Computed values

r2SCAN gives Ga₅Pt₂Sc₄ (P2/m) a density of states at the Fermi energy of 0.49 per eV per atom.
r2SCAN predicts that CaN₂OW (P1) (remark: signs depend on the cell's orientation) has a Pockels tensor component r41 of -3.15 pm/V, a Pockels tensor component r52 of -3.06 pm/V, a Pockels tensor component r43 of 1.54 pm/V, a Pockels tensor component r61 of 1.19 pm/V, a Pockels tensor component r21 of -0.66 pm/V and a Pockels tensor component r53 of -0.29 pm/V.